DFT results

compound & symmetry & method & result \\
\hline
Mn$_{4}$CoRu & #65 & DFT (r2SCAN) & mean Bader basin volume (Mn) 12.5 Å³; mean Bader basin volume (Co) 12.4 Å³; mean Bader basin volume (Ru) 16.9 Å³ \\
Pt7NiGe4 & C2/m & hybrid DFT (HSE06) & density of states within about 0.4 eV of the Fermi level 0.261 states/eV per atom \\